Compound  Symmetry  Functional  Result
TiS2Br2  C2/m  PET-OMAD-S+D3(BJ) (machine-learned potential)  cell volume V 429.7 Å³; number of atoms in the cell 20; volume per atom 21.49 Å³
Ga8PAs5Sb2  R3m  PET-OMAD-S+D3(BJ) (machine-learned potential)  cell volume V (hexagonal axes) 1103 Å³; number of atoms in the cell 48
Zr3TaO3NS4  C2/m  DFT-r2SCAN  cell volume V (48 atoms) 818.4 Å³; volume per atom 17.05 Å³
ScSn3N4  Pm-3m  DFT-r2SCAN  cell volume V (Z = 1) 108.1 Å³
Hg5S2SeTe2  R3m  Stillinger-Weber (force field)  cell volume V (hexagonal axes, 30 atoms) 865.1 Å³
CsAuZn  P4/nmm  DFT-r2SCAN  cell volume V 183.9 Å³; number of formula units Z 2
InGaAl2N4  Pm  SCAN  cell volume V 94.71 Å³; number of formula units Z 1; volume per atom 11.84 Å³
BaZnSeTe  R3m  DFT-PBEsol  cell volume V (hexagonal axes) 349.3 Å³; number of atoms in the cell 12